[r2SCAN+rVV10] GeSiS3 in P-1, No. 2: unit-cell volume (40 atoms) = 946.0 Å³, volume per atom = 23.65 Å³
[PET-OMat-S (machine-learned potential)] CoNiPd in P3m1, No. 156: cell volume (Z = 1) = 37.59 Å³
[DFT (LDA)] MnN in P-62m (remark: doubtful): volume of the conventional unit cell (6 atoms) = 49.06 Å³, volume per atom = 8.177 Å³
[r2SCAN+rVV10] Cs2Sn2O3 in I213: unit cell volume (28 atoms) = 707.3 Å³